DFT results

With DFT (LDA), we obtain for hexagonal molybdenum gallium arsenide (MoGa2As4) (space group P-6m2, No. 187) an E_f of -0.07 eV per atom.
Calculations on NaLiCdSnTe4 (space group I-4) with SOGGA11 yield an E_f of -0.60 eV per atom.
Calculations on rhombohedral Ti3VC3N (space group R3m, No. 160) with optB86b-vdW (remark: doubtful: it includes the strain energy of another functional's geometry) yield an E_f of -1.12 eV per atom.
With DFT-r2SCAN, we obtain for monoclinic magnesium palladium arsenide (MgPd3As2) (space group C2/m, No. 12) an E_f of -0.46 eV per atom.
Calculations on ScTi3 (space group Cmcm) with DFT (LDA) (remark: doubtful: it includes the strain energy of another functional's geometry) yield an E_f of 0.08 eV per atom.
With revTPSS, we obtain for Ag7PbP3S12 (space group P21/c) (remark: it relaxed far from the starting structure) an E_f of -0.16 eV per atom.
With DFT (LDA), we obtain for cubic TiPtPb intermetallic (space group F-43m, No. 216) an E_f of -0.55 eV per atom.
With DFT-r2SCAN, we obtain for Ni2RhTe4 (space group Imma) an E_f of -0.32 eV per atom.
Calculations on monoclinic In3GaTe2Se2 (space group Pm, No. 6) with MACE-MPA-0+D3(BJ) (machine-learned potential) yield an E_f of -0.39 eV per atom.
With r2SCAN+rVV10, we obtain for orthorhombic ZnSb2O3Cl2 (space group Pnma, No. 62) an E_f of -1.47 eV per atom.
Calculations on triclinic YPSe3S (space group P-1, No. 2) with r2SCAN+rVV10 yield an E_f of -1.05 eV per atom.
Calculations on EuIr2 (space group Fd-3m) with DFT-r2SCAN yield an E_f of -0.58 eV per atom.